{"compound": "TlAuCdS2", "space_group": "P2/c", "method": "PBEsol", "min. optical phonon freq. at Γ (imag. as negative) [cm^-1]": 28.15}
{"compound": "MgScZn", "space_group": "P-62m", "method": "PET-OMat-S (machine-learned potential)", "min. optical phonon freq. at Γ (imag. as negative) [cm^-1]": 108.2}
{"compound": "In4AlAs4Sb", "space_group": "R3m", "method": "r2SCAN", "min. optical phonon freq. at Γ (imag. as negative) [cm^-1]": 32.30}
{"compound": "ordered PdIn0.5Ga0.5", "space_group": "P4/mmm", "method": "r2SCAN", "min. optical phonon freq. at Γ (imag. as negative) [cm^-1]": 72.67}